| Compound | Space group | Case | Functional | Remark | Result |
|---|---|---|---|---|---|
| BaCa4Cu2N4 | P4/ncc | at 600 K | r2SCAN | - | lattice thermal conductivity within one 100 nm grain (a) 1.5 W/(m K); lattice thermal conductivity within one 100 nm grain (b) 1.5 W/(m K); lattice thermal conductivity within one 100 nm grain (c) 2.2 W/(m K) |
| CrSbSe4 | C2/m | at 600 K | r2SCAN+rVV10 | metallic, and in good metals electrons carry most of the heat; the lattice part leaves out scattering by electrons, so may be too high | lattice thermal conductivity within one 100 nm grain (a) 0.65 W/(m K); lattice thermal conductivity within one 100 nm grain (b) 5.8 W/(m K); lattice thermal conductivity within one 100 nm grain (c) 4.7 W/(m K) |
| DyAsSe | Pnma | at 300 K | r2SCAN | metallic, and in good metals electrons carry most of the heat; the lattice part leaves out scattering by electrons, so may be too high | lattice thermal conductivity within one 100 nm grain (a) 1.9 W/(m K); lattice thermal conductivity within one 100 nm grain (b) 6.3 W/(m K); lattice thermal conductivity within one 100 nm grain (c) 5.3 W/(m K) |
| Fe2P-type BaI2 | - | at 300 K | r2SCAN+rVV10 | - | lattice thermal conductivity within one 100 nm grain (a) 0.34 W/(m K); lattice thermal conductivity within one 100 nm grain (b) 0.34 W/(m K); lattice thermal conductivity within one 100 nm grain (c) 0.44 W/(m K) |
| Ti3W(PO4)6 | R3 | at 300 K | r2SCAN | - | lattice thermal conductivity within one 100 nm grain (c) 1.3 W/(m K) |
| CaMgSn | P-62m | at 600 K | r2SCAN | - | lattice thermal conductivity within one 100 nm grain (a) 1.2 W/(m K); lattice thermal conductivity within one 100 nm grain (b) 1.2 W/(m K); lattice thermal conductivity within one 100 nm grain (c) 1.4 W/(m K) |
| Ba2CoGe2O7 | P-421m | at 300 K | r2SCAN+U | - | lattice thermal conductivity within one 100 nm grain (a) 1.6 W/(m K); lattice thermal conductivity within one 100 nm grain (b) 1.6 W/(m K); lattice thermal conductivity within one 100 nm grain (c) 1.4 W/(m K) |